DFT results

| compound | symmetry | method | result |
|---|---|---|---|
| In3AlN3Sb | Cm | HSE06 | volume of the conventional unit cell (16 atoms) 280.6 Å³ |
| Cd1 Pb3 Se4 | R3̄m | r2SCAN+rVV10 | conventional cell volume (hexagonal axes, Z = 3) 653.8 Å³; volume per atom 27.24 Å³ |
| Na2PbThSe4 | P2/m | r2SCAN+rVV10 | volume of the unit cell 219.9 Å³; number of atoms in the cell 8 |
| Bi2 La1 Li3 | P3̄m1 | PBEsol | unit cell volume 141.8 Å³; number of atoms in the cell 6; volume per atom 23.64 Å³ |